DFT results

Ag<sub>3</sub>GaAl<sub>2</sub> (Pmmn, #59) was studied in r2SCAN, where its ε<sub>2</sub> at 0.5 eV excluding the intraband (Drude) term equals 95, its ε<sub>2</sub> at 0.75 eV excluding the intraband (Drude) term equals 57, its ε<sub>2</sub> at 1 eV excluding the intraband (Drude) term equals 49, its ε<sub>2</sub> at 1.25 eV excluding the intraband (Drude) term equals 51, its ε<sub>2</sub> at 1.5 eV excluding the intraband (Drude) term equals 42 and its ε<sub>2</sub> at 2 eV excluding the intraband (Drude) term equals 31.
O on P's site in SrCaZnP2 (Cmc21) (site 4a at 0 0.42 0.8, in the growth that favours it most) was studied in r²SCAN with HSE06 band edges (remark: further charges may be stable), where its formation energy with the Fermi level at midgap equals 1.74 eV.
Within r²SCAN with spin–orbit coupling, K<sub>2</sub>PtO<sub>3</sub> (P6<sub>3</sub>/mcm, #193) is found to have a SOC-induced valence-band spin splitting of 0.00 meV, an α (VB spin splitting) of 0.00 eV Å, a spin splitting of the conduction band of 0.00 meV and a spin-splitting coefficient α for conduction electrons of 0.00 eV Å.
Ni<sub>3</sub>Ru<sub>2</sub>Ir<sub>4</sub> (C2/m, #12) was studied in r2SCAN, where its 3d-projected local density of states at the Fermi level per eV per nickel atom equals 1.09, its 4d-projected local density of states at the Fermi level per eV per ruthenium atom equals 1.07 and its 5d-projected local density of states at the Fermi level per eV per iridium atom equals 0.91.